First-principles data

When AlIr2TiSr in #119 is calculated with r²SCAN, the N(EF) is 0.49 per eV per atom.
We ran HSE06 on the neutral Te_Sc defect (5-fold site) in Sc8P3Te3S in #166 (supercell of 30 atoms) and found that its electronic density of states near the Fermi level (within about 0.4 eV) is 0.345 states/eV per atom.
When ordered LaP0.75Sb0.25 in #65 is calculated with rVV10+U, the electronic density of states near the Fermi level (within about 0.2 eV) is 0.115 states/eV per atom.
We ran r²SCAN on TaBa2RbO5 in #71 and found that its average electron effective mass is 1.60 m_0.
When chromium diboride in #194 is calculated with r²SCAN, the reflectance at 450 nm is 50 %, the reflectance at 550 nm is 45 %, the reflectance at 633 nm is 44 % and the reflectance at 650 nm is 45 %.
We ran HSE06 on Mo3WN2 in Pmm2 (+2% uniaxial strain along [001]) and found that its softest optical mode frequency at q = 0 (negative if unstable) is 131.5 1/cm.
We ran r²SCAN on Zn3Pd4Ni in #123 and found that its Pd quadrupolar coupling magnitude is 21.6 MHz and its highest zero-field quadrupole resonance frequency of the Pd nuclei is 5.99 MHz.
We ran HISS on Zr3Ni4Ge2Si2 in Immm (+1% biaxial strain in the (010) plane) and found that its calculated band-gap energy is 0.00 eV.
We ran HSE06 on V3BiBa2O11 in #14 and found that its calculated band-gap energy is 4.38 eV.
When Ba3Ti3O6(BO3)2 in P-62m is calculated with G0W0 from r2SCAN, with spin-orbit coupling where it matters, averaged at 300 K, over all directions, the average electron effective mass (G0W0) is 1.63 m_0.
We ran r²SCAN on Sc6AuIn3 in P21/m and found that its electronic density of states N(EF) with SO coupling is 0.55 per eV per atom.
When AgAsSe in #62 is calculated with r2SCAN+rVV10, the reflectance at 450 nm is 37 %, the reflectance at 550 nm is 35 %, the reflectance at 633 nm is 33 % and the reflectance at 650 nm is 33 %.
We ran r2SCAN+rVV10 on LiAlGe2As4 in I-4 and found that its K0 is 61 GPa.
We ran r²SCAN on Ga2Cu2Sc in #71 and found that its mean Bader charge on scandium atoms is 1.51 e, its mean Bader charge on copper atoms is -0.28 e and its mean Bader charge on gallium atoms is -0.48 e.
We ran r²SCAN on Na2PO2N in #36 and found that its energy separation between the two highest valence bands is 0.39 eV.
When Al2CuCo in #67 (same cell size and shape as IrCuAl2) is calculated with PBEsol+DMFT, the largest lasting magnetic moment of any d shell in the paramagnetic regime is 0.061 μ_B, the instantaneous d-shell moment (maximum over sites) is 1.357 μ_B and the quasiparticle mass renormalization is 1.255.